DFT results

When Br5 Cl1 Cr1 Cs2 [I4mm, no. 107] (under biaxial strain of -2.4% in the (001) plane) is calculated with PBEsol+DMFT, the max. long-lived d moment (PM state) is 3.140 μ_B and the largest instantaneous d-shell magnetic moment is 3.373 μ_B.
We ran PBEsol+DMFT on potassium manganese chloride [P4/mbm, no. 127] (remark: not the ground state) and found that its max. long-lived d moment (PM state) is 4.865 μ_B and its largest instantaneous d-shell magnetic moment is 4.878 μ_B.
When half-Heusler TiPtGe ([111] axis strained uniaxially by -1%) is calculated with PBEsol+DMFT, the max. long-lived d moment (PM state) is 0.056 μ_B and the largest instantaneous d-shell magnetic moment is 1.573 μ_B.
When In1 N2 Ti4 Zn1 [P-6m2, no. 187] is calculated with PBEsol+DMFT, the max. long-lived d moment (PM state) is 0.116 μ_B, the largest instantaneous d-shell magnetic moment is 1.576 μ_B and the quasiparticle mass enhancement is 1.202.
When Fe2 Pd5 Pt1 [I4/mmm, no. 139] is calculated with PBEsol+DMFT, the max. long-lived d moment (PM state) is 2.940 μ_B and the largest instantaneous d-shell magnetic moment is 3.060 μ_B.
We ran PBEsol+DMFT on PtRu3 [Pm-3m] (on the lattice of PtCu3) and found that its max. long-lived d moment (PM state) is 0.098 μ_B, its largest instantaneous d-shell magnetic moment is 1.552 μ_B and its quasiparticle mass enhancement is 1.173.
We ran PBEsol+DMFT on a neutral Ni_Co center in Co1 La1 Ni1 [P-6m2, no. 187] (24-atom supercell) and found that its max. long-lived d moment (PM state) is 0.489 μ_B and its largest instantaneous d-shell magnetic moment is 1.508 μ_B.
When PdSiTe [F-43m] is calculated with PBEsol+DMFT, the max. long-lived d moment (PM state) is 0.000 μ_B, the largest instantaneous d-shell magnetic moment is 0.748 μ_B and the quasiparticle mass enhancement is 1.012.
We ran PBEsol+DMFT on B2 Fe2 Ga1 [P2/m, no. 10] and found that its max. long-lived d moment (PM state) is 0.746 μ_B, its largest instantaneous d-shell magnetic moment is 1.819 μ_B and its quasiparticle mass enhancement is 2.182.
When Al2 Nb1 Pt1 [P4/mmm, no. 123] ([001] axis strained uniaxially by -0.75%) is calculated with PBEsol+DMFT, the max. long-lived d moment (PM state) is 0.120 μ_B, the largest instantaneous d-shell magnetic moment is 1.709 μ_B and the quasiparticle mass enhancement is 1.083.
When iron thioindate [I-4, no. 82] (under biaxial strain of -1% in the (110) plane) is calculated with PBEsol+DMFT, the max. long-lived d moment (PM state) is 3.414 μ_B and the largest instantaneous d-shell magnetic moment is 3.481 μ_B.
When C3 Ge1 Nb1 W1 [P3m1, no. 156] is calculated with PBEsol+DMFT, the max. long-lived d moment (PM state) is 0.089 μ_B, the largest instantaneous d-shell magnetic moment is 1.621 μ_B and the quasiparticle mass enhancement is 1.031.
When Mn1 P1 Sr1 Zn1 [P4/nmm, no. 129] is calculated with PBEsol+DMFT, the max. long-lived d moment (PM state) is 2.191 μ_B and the largest instantaneous d-shell magnetic moment is 2.786 μ_B.
We ran PBEsol+DMFT on a Hg_Al center in Al4 Rh1 Si2 Sr1 [P4/mmm, no. 123] (1 in every 16 substituted) and found that its max. long-lived d moment (PM state) is 0.040 μ_B and its largest instantaneous d-shell magnetic moment is 1.074 μ_B.
We ran PBEsol+DMFT on Ag2 Co1 In1 Pd1 [P3m1, no. 156] and found that its max. long-lived d moment (PM state) is 1.882 μ_B and its largest instantaneous d-shell magnetic moment is 1.964 μ_B.
We ran PBEsol+DMFT on Co1 Ni1 Pd1 [Imm2, no. 44] (under biaxial strain of +0.8% in the (001) plane) and found that its max. long-lived d moment (PM state) is 1.657 μ_B and its largest instantaneous d-shell magnetic moment is 1.893 μ_B.
When Mn3 Pd12 Zr1 [P4/mmm, no. 123] is calculated with PBEsol+DMFT, the max. long-lived d moment (PM state) is 4.160 μ_B and the largest instantaneous d-shell magnetic moment is 4.234 μ_B.
We ran PBEsol+DMFT on orthorhombic CuGeO3 [Pmma] (+1.5% shear strain between [001] and [100]) and found that its max. long-lived d moment (PM state) is 0.870 μ_B and its largest instantaneous d-shell magnetic moment is 0.944 μ_B.
We ran PBEsol+DMFT on L12 Ni3Sn and found that its max. long-lived d moment (PM state) is 0.088 μ_B, its largest instantaneous d-shell magnetic moment is 0.985 μ_B and its quasiparticle mass enhancement is 1.605.
When Cr2 Fe5 [I4/mmm, no. 139] is calculated with PBEsol+DMFT, the max. long-lived d moment (PM state) is 1.948 μ_B and the largest instantaneous d-shell magnetic moment is 2.433 μ_B.
We ran PBEsol+DMFT on Pd1 Ru1 Si1 [P4/nmm, no. 129] and found that its max. long-lived d moment (PM state) is 0.212 μ_B, its largest instantaneous d-shell magnetic moment is 1.467 μ_B and its quasiparticle mass enhancement is 1.215.
When ScMn2Al4 [I4/mmm] is calculated with PBEsol+DMFT, the max. long-lived d moment (PM state) is 1.608 μ_B, the largest instantaneous d-shell magnetic moment is 2.475 μ_B and the quasiparticle mass enhancement is 2.900.
When Ba2CuNi3P8 [P-4m2] (-2.4% uniaxial strain along [110]) is calculated with PBEsol+DMFT, the max. long-lived d moment (PM state) is 0.050 μ_B, the largest instantaneous d-shell magnetic moment is 0.976 μ_B and the quasiparticle mass enhancement is 1.123.
When Co1 Zr2 [I4/mcm, no. 140] is calculated with PBEsol+DMFT, the max. long-lived d moment (PM state) is 0.159 μ_B, the largest instantaneous d-shell magnetic moment is 1.443 μ_B and the quasiparticle mass enhancement is 1.130.